According to r2SCAN+rVV10, tetragonal Cs2 F5 Rh1 in #123 has a net spin moment of 0.0 Bohr magnetons per atom.
At the r2SCAN+rVV10 level, K4CdZnS4 in I-4 shows a net spin moment of 0.0 Bohr magnetons per atom.